- F2SSn2 [#12]: r2SCAN+rVV10 C11 42.0 GPa, C12 8.6 GPa, C13 21.2 GPa, C22 40.4 GPa, C23 12.6 GPa, C33 53.0 GPa
- Ba3MgO9Pt2 [#164]: r2SCAN C11 249 GPa, C12 93.6 GPa, C13 86.0 GPa, C33 256 GPa, C44 68.7 GPa, C14 11.0 GPa
- ordered Ba0.5Sr0.5Si2O2N2 [#1]: r2SCAN C44 76.4 GPa, C55 36.5 GPa, C66 44.1 GPa, C14 27.3 GPa, C15 9.3 GPa, C16 11.1 GPa
- Zr2Cu2Sn [Cmmm]: r2SCAN C11 205 GPa, C12 79.8 GPa, C13 104 GPa, C22 223 GPa, C23 95.1 GPa, C33 136 GPa
- Pd9SnTi2 [#123]: r2SCAN C11 269 GPa, C12 147 GPa, C13 144 GPa, C33 263 GPa, C44 97.5 GPa, C66 106 GPa
- Bi2MgO5 [Cmcm]: r2SCAN C11 217 GPa, C12 76.8 GPa, C13 62.9 GPa, C22 150 GPa, C23 72.0 GPa, C33 172 GPa
- Lu4Zr3O12 [P-1]: r2SCAN C44 94.9 GPa, C55 93.2 GPa, C66 96.0 GPa, C14 -11.2 GPa, C15 -0.5 GPa, C16 4.0 GPa
- GeLaMn2Si [#107]: r2SCAN C11 170 GPa, C12 35.8 GPa, C13 48.7 GPa, C33 138 GPa, C44 70.2 GPa, C66 59.9 GPa
- C26H32Cl2N4NiO2 [P-1]: r2SCAN+rVV10 C45 0.3 GPa, C46 -0.4 GPa, C56 0.0 GPa
- B32 InNa: r2SCAN C11 41.5 GPa, C12 21.5 GPa, C44 25.2 GPa
- ordered GeTe0.5Se0.5 [#26]: r2SCAN+rVV10 and r2SCAN C11 97.4 GPa, C12 34.8 GPa, C13 2.9 GPa, C22 52.0 GPa, C23 -4.0 GPa, C33 103 GPa
- Ga4ScTa2 [#139]: r2SCAN C11 216 GPa, C12 117 GPa, C13 75.5 GPa, C33 277 GPa, C44 70.9 GPa, C66 135 GPa
- SrMn6O11 [Cmc21]: r2SCAN+U C44 80.6 GPa, C55 60.0 GPa, C66 53.9 GPa
- CuTi4Zn [#123]: r2SCAN C11 205 GPa, C12 62.0 GPa, C13 117 GPa, C33 154 GPa, C44 112 GPa, C66 49.0 GPa
- In2STe2 [#109]: r2SCAN+rVV10 (remark: elastically unstable) C11 48.1 GPa, C12 11.6 GPa, C13 5.1 GPa, C33 26.3 GPa, C44 9.4 GPa, C66 -7.1 GPa
- C6H22Cl4N2Sn [#2]: r2SCAN+rVV10 C11 18.9 GPa, C12 12.1 GPa, C13 9.6 GPa, C22 29.3 GPa, C23 10.0 GPa, C33 22.6 GPa